{"formula": "cubic Be3P2", "sg": "Ia-3", "xc": "r2SCAN meta-GGA", "total magnetic moment [μB/formula unit]": 0.00}
{"formula": "C14 WBe2", "sg": "P6_3/mmc", "xc": "DFT (PBEsol)", "net moment m per formula unit [μB]": 0.00}
{"formula": "alpha-MgSO4", "xc": "r2SCAN meta-GGA", "total magnetic moment [μB per formula unit]": 0.00}
{"formula": "Ca2CoIrN2", "sg": "Pmmm", "xc": "r2SCAN meta-GGA", "total magnetic moment [μB/formula unit]": 0.00}